crystal & method & remark & work of separation [J/m²] \\
\hline
Ir$_3$Si(101) [I4/mcm] on an Y$_2$Si$_2$O$_7$(110) [C2/m] substrate & r2SCAN+rVV10 & this method failed a lab check: work of separation & 1.18 \\